DFT results

crystal, symmetry, functional, result
Ga3ZnTi4, Fmmm, DFT-r2SCAN, per-atom electron population of the occupied Ga(4p) states 2.6; occupied Ga 4p band center relative to the Fermi level -3.08 eV
ZnAg2SiO4, I-4, DFT-r2SCAN, shear modulus 15.0 GPa; E-modulus 43.1 GPa; Poisson coefficient 0.44; ρ 6.00 g/cm^3; B 116 GPa; universal anisotropy factor A_U 0.86
GaAgMgCa, F-43m, DFT-r2SCAN, E_f -0.29 eV atom⁻¹
FrLuCuS3, Cmcm, DFT-HSE06, calculated minimum direct band gap 0.96 eV